First-principles data

tetragonal La4NiBi2 [I4/mmm]; r²SCAN+rVV10; interband ε_2 at 3 eV 12; interband ε_2 at 5 eV 9.2
K6InO4 [P63mc]; r2SCAN meta-GGA; interband ε_2 at 0.5 eV 0.23; interband ε_2 at 0.75 eV 13; interband ε_2 at 1 eV 8.9; interband ε_2 at 1.25 eV 2.6; interband ε_2 at 1.5 eV 0.81; interband ε_2 at 2 eV 0.27
rhombohedral Zr4SnSe8 [R-3m]; r²SCAN+rVV10; interband ε_2 at 3 eV 7.9; interband ε_2 at 5 eV 10
Zr3Cu4Sn2 [P-62m]; r2SCAN meta-GGA; interband ε_2 at 0.5 eV 35; interband ε_2 at 0.75 eV 30; interband ε_2 at 1 eV 25; interband ε_2 at 1.25 eV 24; interband ε_2 at 1.5 eV 30; interband ε_2 at 2 eV 22